{"formula": "TiMo₃C₄", "sg": "P-6m2, #187", "xc": "HSEsol", "remark": "another spin order may be lower", "magnetic moment per formula unit [μB]": 1.08}
{"formula": "TeO2", "sg": "P21", "xc": "HSE06", "magnetic moment per formula unit [μB]": 0.00}
{"formula": "FeNiTi₂O₆", "sg": "R3, #146", "xc": "revPBE", "remark": "another spin order may be lower", "magnetic moment per formula unit [μB]": 6.0}
{"formula": "V₂Cr₂C₃", "sg": "Cmcm, #63", "xc": "r2SCAN", "magnetic moment per formula unit [μB]": 0.00}
{"formula": "MgCo₃Zn₂", "sg": "P-62m, #189", "xc": "r2SCAN", "magnetic moment per formula unit [μB]": 4.99}
{"formula": "Ca₅Bi₃Br", "sg": "P6₃/mcm, #193", "xc": "r2SCAN", "magnetic moment per formula unit [μB]": 0.00}
{"formula": "PtC₆BiTe", "sg": "P3m1, #156", "xc": "r²SCAN+rVV10", "magnetic moment per formula unit [μB]": 0.00}
{"formula": "WRu₄Ga₃", "sg": "R-3m, #166", "xc": "r2SCAN", "magnetic moment per formula unit [μB]": 0.00}
{"formula": "SrZnGa₂S₅", "sg": "Pna2₁, #33", "xc": "r2SCAN", "magnetic moment per formula unit [μB]": 0.00}
{"formula": "V2MnRh", "sg": "P4/mmm", "xc": "r2SCAN", "magnetic moment per formula unit [μB]": 1.21}
{"formula": "Eu₂Ni₅Zn₅", "sg": "Pmmm, #47", "xc": "PBE+U", "remark": "another spin order may be lower", "magnetic moment per formula unit [μB]": 14.2}
{"formula": "SmCo₂P₂", "sg": "Pnma, #62", "xc": "r2SCAN", "remark": "4f moments left out", "magnetic moment per formula unit [μB]": 0.00}